When HgKRbO2 in #63 is calculated with DFT (PBEsol), the unit cell volume is 453.5 Å³ and the number of formula units Z is 4.

When Tl3ClBr2 in #164 is calculated with DFT (PBEsol), the unit cell volume is 204.1 Å³ and the number of atoms in the cell is 6.

We ran PET-MAD-S 1.6 (machine-learned potential) on InHf4C2As in #187 and found that its unit cell volume (8 atoms) is 133.0 Å³ and its volume per atom is 16.62 Å³.

We ran HSEsol on HfYBaN3 in #15 and found that its unit cell volume (24 atoms) is 399.6 Å³ and its volume per atom is 16.65 Å³.

We ran r2SCAN+rVV10 on BiCrBPTe6 in P-1 and found that its unit cell volume (20 atoms) is 584.0 Å³ and its volume per atom is 29.20 Å³.

We ran r2SCAN+rVV10 on Au5SbS4 in P21 and found that its unit cell volume is 468.0 Å³ and its number of atoms in the cell is 20.

We ran DFT (PBEsol) on SrMg in #221 and found that its unit cell volume (2 atoms) is 70.38 Å³.

We ran PET-MAD-S 1.6 (machine-learned potential) on CuPt-ordered InAlP2 in R3m and found that its unit cell volume (hexagonal axes) is 276.4 Å³ and its number of atoms in the cell is 12.

When Sn2PtBaSi in #107 is calculated with DFT (PBEsol), the unit cell volume (Z = 2) is 237.7 Å³.

When AlBN2 in P-4m2 is calculated with MS2, the unit cell volume (4 atoms) is 32.25 Å³.

When GaNiTi4N2 in #187 is calculated with PET-OMat-S (machine-learned potential), the unit cell volume is 100.3 Å³ and the number of formula units Z is 1.

When strontium diboride in #191 is calculated with MACE-MPA-0 (machine-learned potential), the unit cell volume is 41.67 Å³ and the number of atoms in the cell is 3.

We ran DFT (r2SCAN) on BaZn2AlGe in I4mm and found that its unit cell volume is 220.0 Å³ and its number of atoms in the cell is 10.

We ran r2SCAN+SOC on Ti2WV3C6 in #164 and found that its unit cell volume (Z = 1) is 114.6 Å³.

We ran r2SCAN+rVV10 on InCdAsS in #160 and found that its unit cell volume (hexagonal axes, Z = 3) is 319.9 Å³.

When wolframite-type nickel(II) molybdate in #13 is calculated with DFT (r2SCAN) (remark: not the ground state), the unit cell volume is 125.8 Å³ and the number of atoms in the cell is 12.

When Ba3ZnO4 in Amm2 is calculated with MACE-MPA-0 (machine-learned potential), the unit cell volume (Z = 2) is 375.7 Å³.

We ran PET-OMAD-S (machine-learned potential) on PdNi3Sc4Sb4 in #215 and found that its unit cell volume is 227.6 Å³ and its number of atoms in the cell is 12.

When Al2ZnCu4Hf in #166 is calculated with DFT (r2SCAN), the unit cell volume (hexagonal axes, 24 atoms) is 333.1 Å³.

We ran MACE-MPA-0 (machine-learned potential) on titanium orthosilicate in #3 and found that its unit cell volume (Z = 3) is 290.4 Å³.

We ran DFT (PBEsol) on Cu4Hf2Te5S in Cm and found that its unit cell volume is 552.4 Å³ and its number of formula units Z is 2.

We ran r2SCAN+SOC on ordered Cd0.2Zn0.8Se in #160 and found that its unit cell volume (hexagonal axes) is 716.2 Å³ and its number of atoms in the cell is 30.

When AlIn5Ga2Te3Se5 in Pm is calculated with DFT-LDA, the unit cell volume (16 atoms) is 463.1 Å³.

When 2H delafossite copper(I) gallium oxide is calculated with DFT (PBE), the unit cell volume is 92.49 Å³ and the number of formula units Z is 2.